zinc-blende GaP, at 1.5 GPa by GGA-PBEsol → electron effective mass m* 0.30 m0; vs lab value: GaP (F-43m) at ambient pressure: electron mass 0.35 m_e (298 K)
Ni₁₁P₅ (nickel phosphide) (P1) by PET-OMAD, quasi-harmonic to first order (on a structure that the potential relaxed and DFT didn't) → orientationally averaged coefficient of linear thermal expansion α at 300 K from a machine-learned interatomic potential 9.6 10⁻⁶/K, average linear CTE (300–1000 K, MLIP) 10.4 10⁻⁶/K, Grüneisen parameter γ at 300 K (MLIP) 1.60
Zn₅STe₄ (R3m), Ga substitutional on Zn (Ga_Zn) (site 2 of 5), 1 in 20 by r²SCAN (remark: doubtful: the moment doesn't fit the electron count, so bands are partly filled on this k-mesh) → computed maximum gap around the Fermi energy 0.247 eV, computed gap between the highest occupied and lowest unoccupied levels 0.000 eV
Ga₄Sb₃As (P4̄3m) by LDA → bulk elastic modulus 59 GPa
LiVO2 (C2/m) by r2SCAN+U → calculated density 4.17 g cm⁻³, formation energy with respect to competing phases -46 meV/atom; vs lab value: LiVO2 (R-3m): density 4.4 g/cm³
Y-Ga compound YGa₆ (Pm3̄m) by LDA (remark: doubtful) → electronic density of states near the Fermi level (within about 0.2 eV) 0.578 states/eV per atom
K₂AgAsBr₆ (Fm3̄m) by r2SCAN+rVV10 → largest principal effective mass of holes 0.34 m0, energy separation between the highest and second-highest valence bands at the VBM k-point 0.93 eV, closest approach in energy of the next band to the lowest conduction band in the vicinity of the CBM 2.40 eV, closest approach in energy of the top valence band to the next lower band around the VBM 0.83 eV, m*_max (electrons and holes, all directions) 0.34 m0, heavier of the conduction- and valence-band DOS masses 0.92 m0
delafossite AgAlO₂ (R3̄m) by r²SCAN → electron effective mass m* 0.54 m0
HgZnTeCl₂ (P2₁/m), no spin by r2SCAN+rVV10 → calculated density 5.41 g cm⁻³, E_coh per atom 2.34 eV/atom
Cs₂ZnSi₂As₄ (P4₂/mcm) by r2SCAN+rVV10 → calculated density 4.81 g cm⁻³, formation energy with respect to competing phases 133 meV/atom, E_coh per atom 3.12 eV/atom, density of states at the Fermi level 0.02 per eV per atom
Bi₅SbTe₉ (Cm), sheet, 1 layer by PET-OMat-S+D3(BJ) (machine-learned potential) → cleavage energy E_cl 0.40 J/m^2
rock-salt SrSe (Fm3̄m) by GGA-PBEsol (remark: without LO-TO splitting) → highest Γ-point phonon frequency 137 cm^-1; vs lab value: zone-centre TO phonon 141 cm⁻¹